Simulation summary

formula & symmetry & system & functional & remark & result \\
\hline
C$_{28}$H$_{18}$N$_4$O$_2$ & P$\bar{1}$ & - & r²SCAN+rVV10 & - & electrons per atom (filled shells, N 2p) 3.5; band centre from the valence band top (filled shells, N 2p) -3.90 eV \\
Be$_{3}$AgCu$_{5}$V & P4mm & - & r²SCAN & - & volume 11 Å³ per atom \\
Ag$_2$Se$_2$Sr & P$\bar{3}$m1 & - & HSE06 & - & electronic permittivity 6.56; refractive index 2.56; birefringence 0.024; reflectance below the gap 0.192; electronic polarisability 18.9 Å³ per formula unit \\
MoO$_4$Sn & I4$_1$md & neutral O vacancy, 8b site (0, 0.19, 0.25), under O-rich conditions & r²SCAN & - & formation energy 4.5 eV \\
Ag$_2$AlBaF$_8$ & P$\bar{1}$ & - & r²SCAN & - & shear modulus 19.2 GPa; Young's modulus 50.9 GPa; Poisson ratio 0.33; density 5.48 g/cm³; hydrostatic bulk modulus 41.3 GPa; universal anisotropy index 3.3 \\
Eu$_2$O$_2$Te & I4/mmm & - & r²SCAN & - & magnetisation 1.35 T; spin polarisation at Fermi level 75 % \\
4H-silicon carbide & - & interstitial N atom next to an interstitial N atom & HSE06 & the host may rearrange around N_i–N_i(+2); N_i can rearrange into a lower defect & binding energy (positive if they attract) (N_i(+1) + N_i(+1) → N_i–N_i(+2)) 3.78 eV \\
Au$_3$P$_7$Sn & P2$_1$/m & - & HSE06+SOC & - & undoped conductivity over relaxation time (third, 300 K) 0.00010 ×10¹⁸ per Ω m s; undoped conductivity over relaxation time (third, 600 K) 0.026 ×10¹⁸ per Ω m s; undoped conductivity over relaxation time (third, 900 K) 0.23 ×10¹⁸ per Ω m s \\